Calculated properties

With PW91, we obtain for BAl3As4 in P-43m (remark: doubtful: it includes the strain energy of another functional's geometry) an energy per atom referenced to the Amm2 atomic arrangement of -22.84 meV/atom.